Simulation summary

compound  symmetry  system  theory  calculated band gap E_g [eV]
C6H16CoN10O8  P-1  +1.2% biaxial strain in the (001) plane  PBEsol+DMFT  3.63